| Compound | Space group | Theory | Remark | Result |
|---|---|---|---|---|
| Ga2S3 | Cmc21 | r2SCAN | - | magnetic moment 0.00 μB/formula unit |
| VMnFe4 | P-6m2 | PBEsol | doubtful; another spin order may be lower | total magnetic moment per formula unit 6.44 μB |
| pyroxene CaZnGe2O6 | - | r2SCAN | - | magnetic moment 0.00 μB per formula unit |
| NH4Cu4(PO3F)4Cl | P4/nmm | r2SCAN+U+rVV10 | - | magnetic moment per formula unit 0.00 μB |
| Nb2Mn4Si5 | Ibam | r2SCAN | - | total magnetic moment per formula unit 0.00 μB |
| MgPd2In4 | P4/mmm | r2SCAN | - | total magnetic moment per formula unit 0.00 μB |
| Rb6In2NHS5 | P1 | r2SCAN+rVV10 | - | total spin moment 0.00 μB per formula unit |
| Bi3AsS3 | P21/m | r2SCAN+rVV10 | - | total spin moment per formula unit 0.00 μB |
| Fe4CoRh | F-43m | LDA | another spin order may be lower | total magnetization per formula unit 10.07 μB |
| MnAu5Zn4 | P4/mmm | r2SCAN | - | magnetic moment 4.32 μB/formula unit |
| BeMnSeS | Pmm2 | PBEsol | not the ground state | magnetic moment 4.99 μB per formula unit |
| MnFeNiGa | F-43m | HSE06 | - | total spin moment 7.43 μB/formula unit |